Calculations on PbVO3Cl (Pnma, No. 62) (temp. 300 K) with r2SCAN+rVV10 yield a frequency below which heat is carried in 100 nm grains (50%) of 235 cm-1 and a frequency below which heat is carried in 100 nm grains (90%) of 482 cm-1.
With DFT-r2SCAN, we obtain for ScGa2AlO6 (C2/c, No. 15) (temp. 600 K) a frequency below which heat is carried in 100 nm grains (50%) of 91 cm-1 and a frequency below which heat is carried in 100 nm grains (90%) of 283 cm-1.